Calculated properties

SmY3Ti4O14 (R-3m) by r2SCANh => unit cell volume (hexagonal axes) 774.2 Å³, number of atoms in the cell 66, volume per atom 11.73 Å³
Rh4Ni3PtGe4 (P-43m) by DFT (PBEsol) => unit-cell volume (12 atoms) 175.1 Å³
ZnSO4 (zinc sulfate) (I-4) by SevenNet-l3i5 (machine-learned potential) => unit-cell volume 191.2 Å³, number of atoms in the cell 12
CaPr2Y2Pt2Bi (I-42m) by r2SCAN meta-GGA => volume of the unit cell 886.7 Å³, number of atoms in the cell 32
Ag5CuSn6 (P-3m1) by DFT (PBEsol) => volume of the conventional unit cell (12 atoms) 260.6 Å³
GaNbO4 (gallium niobate) (P2_12_12) by r2SCAN meta-GGA => unit cell volume (12 atoms) 128.8 Å³
Zr4C2PSe (P-6m2) by MACE-MPA-0 (machine-learned potential) => cell volume V (8 atoms) 128.9 Å³, volume per atom 16.11 Å³
ZnSe (Fm-3m) by PW91 => conventional cell volume 154.0 Å³, number of atoms in the cell 8, volume per atom 19.25 Å³
LiBiO3 (R-3) by r2SCAN meta-GGA => cell volume V (hexagonal axes, 30 atoms) 373.2 Å³
WB6O12 (R-3) by r2SCAN meta-GGA => unit cell volume (hexagonal axes, Z = 3) 804.3 Å³, volume per atom 14.11 Å³
WOI2 (C2/m) by r2SCAN+rVV10 => cell volume V 1370 Å³, number of formula units Z 12
Sr2AgO2Br (R-3m) by r2SCAN+rVV10 => unit cell volume (hexagonal axes, 18 atoms) 410.4 Å³
Mo3CuAl4 (P4/mmm) by DFT (PBEsol) => unit-cell volume (Z = 1) 115.4 Å³, volume per atom 14.42 Å³
Ni6PSn2 (P-62m) by DFT (PBEsol) => cell volume V (9 atoms) 116.2 Å³, volume per atom 12.92 Å³
Hg2Cd5S6Te (R3m) by PBE+D3 => conventional cell volume (hexagonal axes) 1133 Å³, number of atoms in the cell 42
SnCl4 (I4/mmm) by MACE-MPA-0+D3(BJ) (machine-learned potential) => volume of the conventional unit cell (Z = 2) 266.9 Å³
Sc2FeVO6 (R3) by r2SCAN+rVV10 => cell volume (hexagonal axes) 321.5 Å³, number of atoms in the cell 30
Cu2UF6 (P321) by DFT (PBEsol) => unit cell volume (Z = 1) 110.2 Å³
TiCuAl2 (P4/mmm) by DFT (PBEsol) => unit-cell volume (Z = 1) 57.13 Å³
Sn3GeO8 (Cmmm) by DFT (PBE) => volume of the conventional unit cell 284.9 Å³, number of formula units Z 2
KTaS5 (P2_1/c) by r2SCANh => unit cell volume (56 atoms) 1338 Å³
CaCd2As2 (P-3m1) by DFT (PBE) => conventional cell volume 124.1 Å³, number of formula units Z 1
BaAg2S2 (P-3m1) by r2SCAN meta-GGA => cell volume V (Z = 1) 121.3 Å³
Cs2CaMgP2 (P-4m2) by r2SCAN meta-GGA => unit cell volume (6 atoms) 191.3 Å³